Crystal; Space group; Functional; Remark; Result
cubic CoMg2O4; #227; r²SCAN; -; mean spins with what they induce (Co) 4.9 μB
tetragonal Zn2Ru; #141; r²SCAN; -; mean spins with what they induce (Ru) 0.95 μB
Pd3VTe4; P-43m; r²SCAN; -; mean spins with what they induce (V) 1.54 μB
monoclinic CrAl2InS6; #15; r²SCAN; -; mean spins with what they induce (Cr) 3 μB
monoclinic OsLu2LiO6; #14; r²SCAN; -; mean spins with what they induce (Os) 3 μB
CaLa2Cr2Ti2O12; C2; r2SCAN+U; -; mean spins with what they induce (Cr) 2 μB
K6ReP4; P63mc; r²SCAN; -; mean spins with what they induce (Re) 0.93 μB
tetragonal InCoLiF6; #102; r2SCAN+U; -; mean spins with what they induce (Co) 3 μB
tetragonal HfCrN; #129; r²SCAN; The state that began with all its spins parallel has moments of quite other sizes, and lies 208 meV per spin above this order in r2SCAN, which is far less than in the model. So its spins don't follow the model, and none of these values can be relied on; mean spins with what they induce (Cr) 1.91 μB
trigonal NiS2O6F2; #147; r2SCAN+U+rVV10; -; mean spins with what they induce (Ni) 2 μB
orthorhombic MnY2KO5; #71; r²SCAN; -; mean spins with what they induce (Mn) 3.94 μB
orthorhombic In2ZrSc; #47; r²SCAN; -; mean spins with what they induce (Sc) 0.82 μB
triclinic BaAgSe2O8; #2; r²SCAN; -; mean spins with what they induce (Ag) 1 μB
triclinic C14H28MnN2O12S2; #2; r2SCAN+rVV10; -; mean spins with what they induce (Mn) 5 μB
cubic RhNi4Nb; #216; r²SCAN; -; "mean spins with what they induce (Ni) 0.35 μB; mean spins with what they induce (Rh) 0.37 μB"
monoclinic CoKCsI4; #11; r2SCAN+U+rVV10; -; mean spins with what they induce (Co) 3 μB